Simulation summary

1. cubic RhIn2 (Fm-3m): PBEsol unit-cell volume 247.6 Å³, number of atoms in the cell 12
2. tetragonal Y2RhIn8 (P4/mmm): r2SCAN unit cell volume 257.7 Å³, number of formula units Z 1
3. monoclinic FeP2O7 (P21): r²SCAN+U conventional cell volume (20 atoms) 271.4 Å³
4. FrRb2Ag3Sb2 (R-3m): rev-vdW-DF2 volume of the unit cell (hexagonal axes, 24 atoms) 824.2 Å³
5. orthorhombic Zr6SnSi2 (Immm): r2SCAN unit cell volume 745.2 Å³, number of formula units Z 4
6. cubic TaSi3Ge4 (P-43m): GFN1-xTB (tight binding) unit cell volume 183.3 Å³, number of formula units Z 1
7. tetragonal HfGeSi4N8 (I-4): GFN1-xTB (tight binding) unit cell volume (Z = 2) 316.5 Å³, volume per atom 11.31 Å³
8. cubic Mn6InGaC2 (Fm-3m): PBEsol unit cell volume 442.5 Å³, number of formula units Z 4
9. triclinic KNa2BaFeTi3Si4O18 (P1): r²SCAN+U unit cell volume (30 atoms) 379.8 Å³
10. orthorhombic GaAlSb2 (Pmn21): LDA unit cell volume 224.6 Å³, number of formula units Z 2
11. tetragonal BiCuOSe (P4/nmm): SCAN conventional cell volume (8 atoms) 138.0 Å³
12. cubic Cs2TeF6 (Fm-3m): HSE06 cell volume 859.0 Å³, number of atoms in the cell 36
13. monoclinic Mg2Au3Ag2Hg2 (Cm): PBEsol cell volume (18 atoms) 320.0 Å³
14. monoclinic TlTcH2Cl8 (C2/m): r²SCAN+rVV10 unit-cell volume 561.8 Å³, number of atoms in the cell 24
15. V2C (P-3m1): r2SCAN conventional cell volume 32.27 Å³, number of atoms in the cell 3, volume per atom 10.76 Å³
16. monoclinic Sc2Ta2C3 (C2/m): r2SCAN cell volume V 189.3 Å³, number of atoms in the cell 14, volume per atom 13.52 Å³
17. Pb5S2I6 (C2/m): rev-vdW-DF2 conventional cell volume (Z = 2) 935.7 Å³
18. rhombohedral ZrTi6Sn4 (R-3m): PET-OMAD-S (machine-learned potential) unit cell volume (hexagonal axes, Z = 3) 616.2 Å³
19. rhombohedral Y7Zr8N16 (R-3m): PBEsol volume of the conventional unit cell (hexagonal axes, Z = 3) 1198 Å³
20. cubic perovskite LaInO3: PBEsol cell volume 70.13 Å³, number of atoms in the cell 5
21. tetragonal ZrSnSe4 (I-4): PET-OMat-S (machine-learned potential) (remark: doubtful: it relaxed to a cell whose proportions differ from the given one's by over 8%) unit cell volume 417.8 Å³, number of atoms in the cell 12
22. trigonal Ti5NbC3 (P31m): r2SCAN unit cell volume 120.0 Å³, number of formula units Z 1, volume per atom 13.34 Å³
23. GaAs (P42/mnm): PBEsol conventional cell volume 194.6 Å³, number of formula units Z 4
24. Hg4MgZnSeTe5 (Cm): HISS cell volume (24 atoms) 773.5 Å³